{"compound": "B2 RuTi", "space_group": "Pm-3m", "method": "SCAN", "unit cell volume [Å³]": 28.67, "number of formula units Z": 1, "volume per atom [Å³]": 14.33}